First-principles data

magnetite (triiron tetraoxide) was studied in HSE06, where its unit cell volume (Z = 8) equals 604.4 Å³.
monoclinic Pb₃GeO₅ in P2₁ was studied in r²SCAN+rVV10, where its conventional cell volume (18 atoms) equals 299.3 Å³ and its volume per atom equals 16.63 Å³.
Within r2SCAN, hexagonal SnTi₂ in P6₃/mmc is found to have a conventional cell volume of 108.9 Å³, a number of formula units Z of 2 and a volume per atom of 18.14 Å³.
monoclinic LaCN₂Cl in P2₁/m was studied in PET-MAD-S 1.6 (machine-learned potential), where its unit-cell volume (Z = 2) equals 160.8 Å³.
orthorhombic Cs₂S₂ (dicesium disulfide) in Immm was studied in r2SCAN, where its unit cell volume (Z = 2) equals 344.4 Å³ and its volume per atom equals 43.05 Å³.
SnSi3 in R3m was studied in PET-MAD-S 1.6 (machine-learned potential), where its volume of the unit cell (hexagonal axes) equals 282.6 Å³ and its number of formula units Z equals 3.
hexagonal Rh₆SrB₄ in P6/mmm was studied in r2SCAN, where its unit cell volume (Z = 1) equals 154.7 Å³.
orthorhombic Cu₅Ag₃ in Cmmm was studied in PBEsol, where its unit-cell volume equals 215.6 Å³, its number of formula units Z equals 2 and its volume per atom equals 13.48 Å³.
Within MS1, tetragonal CaPb₂SbBr₂Cl in P4/mmm is found to have a unit cell volume (Z = 1) of 240.3 Å³.
Within r2SCAN, cubic RhMgRbH₆ in F4̄3m is found to have a volume of the conventional unit cell (36 atoms) of 415.8 Å³.
Within PET-MAD-S 1.6 (machine-learned potential), tetragonal WCaBa₂S₆ in I4/m is found to have a unit cell volume of 503.6 Å³, a number of formula units Z of 2 and a volume per atom of 25.18 Å³.
tetragonal U₂YbON₂ in I4/mmm was studied in r2SCAN, where its unit cell volume (12 atoms) equals 172.7 Å³ and its volume per atom equals 14.39 Å³.
CoPtAgAl in P4mm was studied in SevenNet-l3i5 (machine-learned potential), where its unit cell volume equals 56.96 Å³ and its number of atoms in the cell equals 4.
cubic AgBa₆Na₂₃ in Fm3̄m was studied in r2SCAN, where its volume of the unit cell (Z = 4) equals 5147 Å³.
Within r2SCAN, K4LiSn2N3 in C2/c is found to have a cell volume (Z = 8) of 2359 Å³.
Within r2SCAN, hexagonal Al₂Ti₄Zr₃ in P6₃/mmc is found to have a unit cell volume of 341.6 Å³, a number of formula units Z of 2 and a volume per atom of 18.98 Å³.
Within r2SCAN, monoclinic Mo₆HfCs₈O₂₄ in C2/m is found to have a conventional cell volume of 1600 Å³ and a number of atoms in the cell of 78.
Within PBE+U, monoclinic CrCaF₅ in C2/c is found to have a volume of the conventional unit cell (28 atoms) of 415.0 Å³.
Within PET-MAD-S 1.6 (machine-learned potential), NaTl2AlF6 in Fm-3m is found to have a conventional cell volume of 571.0 Å³ and a number of formula units Z of 4.
Within BEEF-vdW, tetragonal Al₂Cu₂NiPtTa₂ in P4̄m2 is found to have a unit cell volume (8 atoms) of 117.1 Å³ and a volume per atom of 14.64 Å³.
Within PBE+U, orthorhombic Zr₂PbSrO₆ in Pmm2 is found to have a cell volume of 148.1 Å³, a number of formula units Z of 1 and a volume per atom of 14.81 Å³.
orthorhombic GeF₂ (germanium(II) fluoride) in P2₁2₁2₁ was studied in PET-MAD-S 1.6 (machine-learned potential), where its cell volume V equals 200.8 Å³, its number of atoms in the cell equals 12 and its volume per atom equals 16.74 Å³.
monoclinic CoCa₃C₄ in C2/m was studied in r²SCAN+rVV10, where its unit cell volume (Z = 2) equals 241.6 Å³.
tetragonal BiNaCs in I4/mmm was studied in r2SCAN, where its conventional cell volume equals 533.3 Å³ and its number of atoms in the cell equals 12.